Computed values

compound, space group, measured, method, result
rocksalt BaO, "Fm-3m, #225", "transverse speed of sound = 2.43 km/s (rock salt, 298 K, adiabatic, Hill average of single-crystal constants, ultrasonic pulse), Debye temperature = 296.4 K (rock salt, 280 K, from elastic constants, Hill average of single-crystal constants)", DFT-PBEsol, transverse speed of sound in a polycrystal 2.473 km/s; elastic Debye temperature 299.3 K
CaCuO2, "C2/m, #12", -, r2SCAN+U, shear modulus 60 GPa; Young's modulus 154 GPa